Simulation summary

r2SCAN predicts that Al₂₄SnGe₄TcO₄₈ (P2) has a volume of the conventional unit cell (78 atoms) of 786.2 Å³.
r2SCAN gives zirconia (ZrO₂) (Pnma) a volume of the conventional unit cell of 254.1 Å³ and a number of formula units Z of 4.
GFN1-xTB (tight binding) predicts that ZrWS₃Se (P3m1) (remark: doubtful: it relaxed to a cell whose proportions differ from the given one's by over 8%) has a volume of the conventional unit cell of 116.5 Å³ and a number of formula units Z of 1.
r2SCAN gives NiPd₁₄Au (Amm2) a volume of the conventional unit cell of 478.4 Å³, a number of formula units Z of 2 and a volume per atom of 14.95 Å³.
GFN1-xTB (tight binding) gives MoTi3S8 (Cmmm) (remark: doubtful: it relaxed to a cell whose proportions differ from the given one's by over 8%) a volume of the conventional unit cell (24 atoms) of 448.0 Å³ and a volume per atom of 18.67 Å³.
LDA gives HfTaZr₂Nb₄W₄ (Pmm2) a volume of the conventional unit cell of 216.2 Å³ and a number of formula units Z of 1.
r2SCAN gives Li₂₆YAu₂₇ (Pm3̄m) a volume of the conventional unit cell of 826.2 Å³ and a number of formula units Z of 1.
HSE06 gives Ga₅N₄P (Imm2) a volume of the conventional unit cell of 256.9 Å³ and a number of atoms in the cell of 20.
r2SCAN predicts that barium gadolinium tantalate (Ba₂GdTaO₆) (Fm3̄m) has a volume of the conventional unit cell of 618.4 Å³ and a number of atoms in the cell of 40.
PBEsol predicts that AlCuZn₂ (P6₃/mmc) has a volume of the conventional unit cell (Z = 2) of 114.7 Å³.
SevenNet-l3i5+D3(BJ) (machine-learned potential) predicts that Y₂ZnSnO₆ (C2/m) has a volume of the conventional unit cell of 252.2 Å³ and a number of formula units Z of 2.
PBEsol predicts that SnCdSe₂ (R3̄m) has a volume of the conventional unit cell (hexagonal axes) of 292.8 Å³ and a number of atoms in the cell of 12.
r2SCAN predicts that Ag₅Au (Pmmm) has a volume of the conventional unit cell of 103.9 Å³ and a number of atoms in the cell of 6.
PBEsol predicts that Mg₂SeTe (P4/mmm) has a volume of the conventional unit cell of 92.56 Å³ and a number of formula units Z of 1.
r2SCAN predicts that ZrCuGa (P6₃/mmc) has a volume of the conventional unit cell (6 atoms) of 98.76 Å³ and a volume per atom of 16.46 Å³.
optB86b-vdW predicts that Sn₂AsSe (R3̄m) has a volume of the conventional unit cell (hexagonal axes, 12 atoms) of 304.5 Å³.
r2SCAN predicts that Ra₂PaTiO₆ (Fm3̄m) has a volume of the conventional unit cell of 626.0 Å³, a number of formula units Z of 4 and a volume per atom of 15.65 Å³.
TM gives SnPb₃STe₃ (P3m1) (remark: doubtful: the cell isn't fully relaxed) a volume of the conventional unit cell (Z = 1) of 313.6 Å³.
CHGNet 0.3.0+D3(BJ) (machine-learned potential) predicts that orthorhombic copper germanate (Pmma) (remark: not the ground state) has a volume of the conventional unit cell of 117.8 Å³ and a number of formula units Z of 2.
r2SCAN gives BaSr3SnGe3 (Pmm2) a volume of the conventional unit cell (8 atoms) of 252.8 Å³.
r2SCAN predicts that Sc₁₆Al₅N₁₂ (Pmma) has a volume of the conventional unit cell of 891.7 Å³ and a number of formula units Z of 2.
vdW-DF3-opt1 gives Rb2KPdCl4F2 (C2/m) a volume of the conventional unit cell of 487.4 Å³ and a number of formula units Z of 2.
PET-MAD-S 1.6 (machine-learned potential) predicts that Zr₄NbCN₄ (R3m) has a volume of the conventional unit cell (hexagonal axes) of 361.8 Å³, a number of formula units Z of 3 and a volume per atom of 12.06 Å³.
r2SCAN+rVV10 gives Sn3CdO4 (Amm2) a volume of the conventional unit cell (16 atoms) of 268.0 Å³.